1. KBeP (space group P63/mmc): PBEsol unit-cell volume (6 atoms) 121.8 Å³
2. C16H24CoN6O12 (space group P-1): r2SCAN+rVV10 cell volume 521.0 Å³, number of formula units Z 1
3. BaAg2SnSi (space group I4mm): PET-OMat-S (machine-learned potential) conventional cell volume (Z = 2) 248.3 Å³
4. Cs2AlBr5 (space group P4/mmm): PBEsol cell volume V (8 atoms) 296.8 Å³